Computed values

With DFT-PBEsol, we obtain for AsGa2AlN4 (Pm) a cell volume V (Z = 1) of 95.88 Å³ and a volume per atom of 11.99 Å³.
With TPSS, we obtain for cubic LuKCs$_{2}$Cl$_{6}$ (#225) (remark: doubtful: the result may have an error that comes from the set-up or the analysis) a cell volume V (40 atoms) of 1349 Å³ and a volume per atom of 33.71 Å³.